Simulation summary

With HSEsol, we obtain for Ag<sub>7</sub>CuMg<sub>16</sub>Al<sub>8</sub>Te<sub>32</sub> in I-42m a conventional cell volume of 4000 Å³ and a number of formula units Z of 2.

Calculations on Sc<sub>2</sub>CdSnO<sub>6</sub> in P-6m2 with DFT-PBE yield a conventional cell volume (10 atoms) of 138.0 Å³ and a volume per atom of 13.80 Å³.

Calculations on CdHOBr in P6<sub>3</sub>mc with hybrid DFT (HSE06) yield a conventional cell volume (8 atoms) of 135.2 Å³.

With HISS, we obtain for Cs<sub>5</sub>H<sub>4</sub>F in C2/m a conventional cell volume of 614.8 Å³ and a number of formula units Z of 2.

With DFT (r2SCAN), we obtain for Ag<sub>5</sub>Al<sub>2</sub> in P-1 a conventional cell volume (Z = 1) of 116.2 Å³ and a volume per atom of 16.60 Å³.

Calculations on CsAuP in Cmce with r²SCAN+rVV10 yield a conventional cell volume (24 atoms) of 721.7 Å³.

Calculations on CrF<sub>3</sub> in R-3c with DFT (r2SCAN) yield a conventional cell volume (hexagonal axes, Z = 6) of 276.0 Å³.

Calculations on Mg<sub>3</sub>Hf<sub>2</sub>TiIr<sub>3</sub>Ga<sub>3</sub> in Imm2 with vdW-DF2 yield a conventional cell volume (24 atoms) of 410.8 Å³.